Calculated properties

We ran r2SCAN+rVV10 on C8H30N4O24Sc2 (#2) and found that its electron mass (at 3° from b) is 6.3 m_e and its electron mass (at 7° from the normal to the bc plane) is 10 m_e.